Formula; Space group; Method; Remark; Magnetic moment [μB per formula unit]
Ba5Cr5O14; P-3m1, no. 164; HSE; -; 0.00
manganese(II) hexafluorotitanate; R-3, no. 148; r2SCAN+U; -; 0.00
Cu2NiO2; R-3m, no. 166; HSE; "doubtful: it relaxed to a cell whose proportions differ from the given one's by over 8%; another spin order may be lower"; 1.83
RbLiIrF6; P312; HSE; another spin order may be lower; 1.00
Sn2TeCl2; R-3m, no. 166; r2SCAN+rVV10; -; 0.00
Na4HgP2; R-3m, no. 166; r2SCAN+rVV10; -; 0.00
KTl; Cmce, no. 64; r²SCAN; -; 0.00
MgHfMn2; Cm, no. 8; r²SCAN; the magnetic order is undecided; 0.05
V3Ga2N2; P-6m2, no. 187; r²SCAN; the magnetic order is undecided; 0.00
V2MnBr6; C2/m, no. 12; r²SCAN; not the ground state; 11.00
Sr4MnSn3O12; P4/mmm; PBE+U; another spin order may be lower; 3.48
Ru6CoNi3; P4mm, no. 99; SOGGA; another spin order may be lower; 1.24
LiThSb; I4/mmm, no. 139; r²SCAN; -; 0.00
matlockite-type barium chloride fluoride; P4/nmm, no. 129; r²SCAN; -; 0.00
MoNi4; I4/m, no. 87; r2SCAN+rVV10; -; 0.00
Pr5In2As4; I4/mmm, no. 139; r²SCAN; 4f moments left out; 0.00
NbIrAl; Cmcm, no. 63; r²SCAN; -; 0.00
CsHf3H4Te2; P4/mmm, no. 123; r2SCAN+rVV10; -; 0.00
Bi3NbO7; C2221, no. 20; r²SCAN; -; 0.00
Tl2TiCl5; Cmmm, no. 65; r²SCAN; -; 0.98
Li2Cr3PaN6; C2/m, no. 12; r²SCAN; -; 1.04
V2SnO6; Cm, no. 8; HSE; another spin order may be lower; 2.00
Cu2HgO4; I41/amd, no. 141; r²SCAN; -; 0.00
Cu2CoHfSe4; I-42m, no. 121; sX-LDA; -; 0.00